First-principles data

tetragonal CsN3 by r2SCAN → cell volume V 349.3 Å³, number of formula units Z 4
silver vanadium oxide AgV2O6 (No. 2) by r2SCAN+U → unit cell volume 104.3 Å³, number of atoms in the cell 9, volume per atom 11.59 Å³